Calculated properties

crystal  symmetry  theory  remark  result
Na₃Y₃ThTe₈  R-3m  r2SCAN+rVV10  -  E_hull 19 meV/atom; crystal binding energy relative to isolated atoms 4.38 eV/atom; calculated density 5.29 g/cc; spin-orbit-corrected formation energy per atom -1.522 eV/atom
Th2PuO6  P-3m1  r2SCAN  -  E_hull 12 meV/atom; crystal binding energy relative to isolated atoms 7.55 eV/atom; calculated density 10.48 g/cc; spin-orbit-corrected formation energy per atom -3.987 eV/atom
NaScB₁₄  Imma  r2SCAN  -  E_hull 0.0 meV/atom; crystal binding energy relative to isolated atoms 6.00 eV/atom; calculated density 2.78 g/cc
K3ZnF5  I4/mcm  r2SCAN  -  E_hull 63 meV/atom; crystal binding energy relative to isolated atoms 3.76 eV/atom; calculated density 3.09 g/cc
CsZnO  Immm  r2SCAN+rVV10  -  E_hull 33 meV/atom; crystal binding energy relative to isolated atoms 2.99 eV/atom; calculated density 4.41 g/cc
CoMnO₃  C2/m  r2SCAN+U  -  E_hull 85 meV/atom; calculated density 5.36 g/cc
Na₃Nd₂SbSe₆  C2/m  r2SCAN+rVV10  4f levels left out  E_hull 9 meV/atom; calculated density 5.00 g/cc; spin-orbit-corrected formation energy per atom -1.541 eV/atom
Cd₂P₃Cl  C2/c  r2SCAN  -  E_hull 2 meV/atom; crystal binding energy relative to isolated atoms 2.76 eV/atom; calculated density 4.32 g/cc
RhIr(BO₃)₂  R-3  r2SCAN  -  E_hull 46 meV/atom; crystal binding energy relative to isolated atoms 5.88 eV/atom; calculated density 7.52 g/cc; spin-orbit-corrected formation energy per atom -1.690 eV/atom
MgMn₆Nb₄O₁₈  P3  r2SCAN+U  -  E_hull 71 meV/atom; calculated density 4.94 g/cc
TlAgMg2S4  I-42m  r2SCAN  -  E_hull 30 meV/atom; crystal binding energy relative to isolated atoms 3.45 eV/atom; calculated density 4.21 g/cc; spin-orbit-corrected formation energy per atom -0.921 eV/atom
RbBiIF₃  C2/m  r2SCAN  -  E_hull 25 meV/atom; crystal binding energy relative to isolated atoms 3.46 eV/atom; calculated density 5.45 g/cc; spin-orbit-corrected formation energy per atom -2.218 eV/atom
CaBiBS₄  C2/m  r2SCAN+rVV10  -  E_hull 57 meV/atom; crystal binding energy relative to isolated atoms 4.34 eV/atom; calculated density 3.99 g/cc; spin-orbit-corrected formation energy per atom -0.958 eV/atom
C17H11FN4O3S2  P-1  r2SCAN+rVV10  -  E_hull 365 meV/atom; crystal binding energy relative to isolated atoms 5.12 eV/atom; calculated density 1.62 g/cc
Sc₃BS₆  Cmc2₁  r2SCAN  -  E_hull 94 meV/atom; crystal binding energy relative to isolated atoms 5.28 eV/atom; calculated density 3.02 g/cc
Tl₂Te₂O₅  P2₁/c  r2SCAN+rVV10  -  E_hull 0.0 meV/atom; crystal binding energy relative to isolated atoms 3.74 eV/atom; calculated density 7.67 g/cc; spin-orbit-corrected formation energy per atom -1.027 eV/atom